First-principles data

| Formula | Symmetry | Case | Method | Remark | Result |
|---|---|---|---|---|---|
| Y6N3SeS2 | C2/m | - | r2SCAN | - | C11 254 GPa; C12 53.9 GPa; C13 56.6 GPa; C22 225 GPa; C23 87.8 GPa; C33 221 GPa |
| CeScSb | I4/mmm | - | r²SCAN+rVV10 | - | percent a-axis strain at 1% volumetric strain 0.36; percent c-axis strain at 1% volumetric strain 0.29 |
| YPd8Au2 | C2/m | - | r2SCAN | - | C44 69.2 GPa; C55 32.0 GPa; C66 68.5 GPa; C15 -17.2 GPa; C25 -1.3 GPa; C35 18.6 GPa |
| wurtzite AlN | P63mc | Y-vacancy pair (YAl–VAl) | PBE0 | Y_Al–v_Al can rearrange into a lower defect; v_Al can rearrange into a lower defect | binding energy of the complex (Y_{Al} (q = 0) + V_{Al} (q = 0) → (Y_{Al}-V_{Al}) (q = 0), > 0 is attractive) 0.21 eV; binding energy of the complex (Y_{Al} (q = 0) + V_{Al} (q = -1) → (Y_{Al}-V_{Al}) (q = -1), > 0 is attractive) 0.54 eV; binding energy of the complex (Y_{Al} (q = 0) + V_{Al} (q = -2) → (Y_{Al}-V_{Al}) (q = -2), > 0 is attractive) 0.65 eV; binding energy of the complex (Y_{Al} (q = 0) + V_{Al} (q = -3) → (Y_{Al}-V_{Al}) (q = -3), > 0 is attractive) 0.66 eV |